Calculated properties

tetragonal Ba2 Nb1 S4 (No. 139); r²SCAN+rVV10; elastic shear modulus: 34.4 GPa; E-modulus: 88.3 GPa; Poisson's ratio (μ): 0.28; crystal density: 4.53 g/cm3; modulus of hydrostatic compression: 67.9 GPa; universal elastic anisotropy index: 0.56
tetragonal Ba1 Cl1 F1 (No. 129); PBE0; computed minimum direct band gap: 7.551 eV
rhombohedral Ag1 Al1 Au4 Zn2 (No. 166); r²SCAN; ε1 at 633 nm: -15; imaginary permittivity ε″ at 633 nm: 17
YSe3 (C2); HSE; computed electronic band gap: 1.49 eV
tetragonal C1 Mo2 Si2 Th1 (No. 123); r²SCAN; ρλ product along the least favorable axis: 16.9 ×10⁻¹⁶ Ω m²
monoclinic Ba2 Cu1 O1 P1 (No. 11); r²SCAN shifted to the HSE06 gap; refractive index nearly perpendicular to (100) at a wavelength of 589 nm: 3.06; n (λ = 589 nm, E at 6° to c): 3.19; refractive index along the b axis at 589 nm: 3.62
monoclinic S3 Ti1 (No. 11), N substitutional on S, Wyckoff 2e, fractional coordinates (0.62, 0.25, 0.83), defect formation energy minimized over allowed chemical potentials; r²SCAN+rVV10 with HSE06 band edges; defect formation energy ΔHD,q (q = 0, EF = EV): 2.59 eV; defect formation energy ΔHD,q (q = -1, EF = EV): 3.07 eV
triclinic Ga2 S1 Se3 Zn1 (No. 1), 300 K; r²SCAN; median mean free path (MFP) of heat-conducting phonons: 130 nm; median heat-carrier speed: 2.3 km s⁻¹; median phonon scattering time for heat-carrying modes: 49 ps
K2La6OsI12 (P21/c); r²SCAN+rVV10; ΔHf: -1.55 eV atom⁻¹
Sc2MgInC (P4/mmm); r²SCAN; volume-specific absorption cross-section σ_abs/V of a small sphere in H₂O (400–700 nm): 16 μm²/μm³; volume-specific absorption cross-section σ_abs/V of a small sphere in H₂O (700–1350 nm): 9.1 μm²/μm³
orthorhombic Ge2 Pt1 Rb1 (No. 63); r²SCAN; L*: 73; a*: -5; yellowness (b*): 8; CIELAB chroma C*: 10
tetragonal Al1 Hf2 (No. 140); r²SCAN+rVV10; density of states within about 0.4 eV of the Fermi energy: 0.968 states/eV per atom
orthorhombic Ca1 Zn1 (No. 63); SOGGA11; density of states within about 0.4 eV of the Fermi energy: 0.779 states/eV per atom
monoclinic Al2 Se3 (No. 9), Al monovacancy, site at 0 0.08 0, multiplicity 4, Wyckoff letter a; HSE; (0/+) donor level above the valence band: 0.13 eV; (0/+) donor level below the conduction band: 2.84 eV; (-/0) acceptor level above the valence band: 0.62 eV; (-/0) acceptor level below the conduction band: 2.35 eV; (2-/-) double acceptor level above the valence band: 2.00 eV; (2-/-) double acceptor level below the conduction band: 0.97 eV
tetragonal Fe1 Ga1 Mg1 (No. 129); r²SCAN; ρλ product along the least favorable axis: 15.4 ×10⁻¹⁶ Ω m²; transport spin polarisation: 61 %
orthorhombic Al2 Pd1 Sr1 (No. 63); r²SCAN; Sr 4d contribution to N(EF) in states per eV per Sr atom: 0.45; Pd 4d contribution to N(EF) in states per eV per Pd atom: 0.14; Al 3p contribution to N(EF) in states per eV per Al atom: 0.43
triclinic Ag1 Al1 O8 Si3 (No. 2); r²SCAN; elastic tensor component C44: 31.4 GPa; elastic tensor component C55: 18.5 GPa; elastic tensor component C66: 25.2 GPa; elastic tensor component C14: 11.0 GPa; elastic tensor component C15: 3.7 GPa; elastic tensor component C16: -0.7 GPa
MgGeP2 (101) covered by MgGeAs2 (101), coincidence cell 2; HSE (remark: this method missed its lab check); barrier height for holes going from MgGeAs2 to MgGeP2: 0.54 eV; barrier height for electrons going from MgGeP2 to MgGeAs2: -0.02 eV
monoclinic Cr1 O5 Sr2 (No. 12), free holes; HSE06 with spin–orbit coupling; thermopower at 900 K for a doping level of 1e+18 cm⁻³: 766 μV/K; thermopower at 900 K for a doping level of 1e+19 cm⁻³: 567 μV/K; thermopower at 900 K for a doping level of 1e+20 cm⁻³: 368 μV/K; thermopower at 900 K for a doping level of 1e+21 cm⁻³: 163 μV/K
orthorhombic Sb1 Zr5 (No. 65); r²SCAN; ρλ product along the least favorable axis: 19.9 ×10⁻¹⁶ Ω m²
tetragonal Au2 Nb1 (No. 139), neutral Au monovacancy, Nb-rich case, periodic cell with 27 atoms; OFR2 (remark: doubtful: it includes the strain energy of another functional's geometry); formation energy E_f: 1.56 eV
tetragonal Be1 Li2 S4 Si1 (No. 82); HSE; computed electronic band gap: 4.20 eV
Ag (110)/BiFeO3 (11-20) interface; r²SCAN+rVV10 with HSE06 band edges (remark: this method failed a lab check: a barrier's change between two metals on one substrate); n-type SBH: 0.992 eV; p-type SBH: 2.39 eV
Mn6Co5Ni (Immm); r²SCAN; Mn 3d contribution to N(EF) in states per eV per Mn atom: 0.58; Co 3d contribution to N(EF) in states per eV per Co atom: 0.70; Ni 3d contribution to N(EF) in states per eV per Ni atom: 0.22
tetragonal I1 Pd1 Te1 (No. 131); r²SCAN+rVV10; elastic shear modulus: 17.8 GPa; E-modulus: 44.9 GPa; Poisson's ratio (μ): 0.26; crystal density: 6.81 g/cm3; modulus of hydrostatic compression: 31.2 GPa; universal elastic anisotropy index: 0.62
BaIrGeO6 (P312), (11-20) surface, 5.1 Å film; GGA-PBEsol (remark: not the ground state); maximum local spin moment: 0.331 μ_B
hexagonal Au1 C2 Nb4 S1 (No. 187); r²SCAN; occupation n_3p per S atom: 4.5; occupied S 3p band centre relative to EF: -5.92 eV
tetragonal Al1 Be1 In1 Se4 (No. 82); r²SCAN; electron DOS effective mass: 0.26 m_e; effective density of states for electrons at T = 300 K: 3.4e+18 per cm³; CB1–CB2 separation: 0.95 eV; hole effective mass: 0.92 m_e; hole DOS effective mass: 2.5 m_e; valence-band effective DOS at 300 K: 9.9e+19 per cm³
orthorhombic Ga4 Sc2 Y1 (No. 71); r²SCAN; average QTAIM charge of Y: 1.65 e; average QTAIM charge of Sc: 1.51 e; average QTAIM charge of Ga: -1.17 e
Cu5O4(AsO4)2 (P-1); r²SCAN; me* at 21° from [111]: 2.1 m_e; me* at 7° from [1−1−1]: 3.7 m_e; me* at 11° from [01−1]: 6.7 m_e
tetragonal Ag5 Cu3 (No. 99); r²SCAN; interband part of Im ε(ω) at a photon energy of 0.5 eV: 31; interband part of Im ε(ω) at a photon energy of 0.75 eV: 14; interband part of Im ε(ω) at a photon energy of 1 eV: 4.6; interband part of Im ε(ω) at a photon energy of 1.25 eV: 2.0; interband part of Im ε(ω) at a photon energy of 1.5 eV: 1.1; interband part of Im ε(ω) at a photon energy of 2 eV: 2.3
rhombohedral Au1 Ni2 Si4 (No. 166); r²SCAN; plasma energy: 5.67 eV; root mean square (RMS) electron velocity on the Fermi surface: 9.34 ×10⁵ m/s; λ × ρ0: 14.8 ×10⁻¹⁶ Ω m²; lowest free-carrier plasma energy: 3.19 eV; maximum plasma frequency: 6.56 eV; figure of merit ρλ along the optimal transport axis: 11.1 ×10⁻¹⁶ Ω m²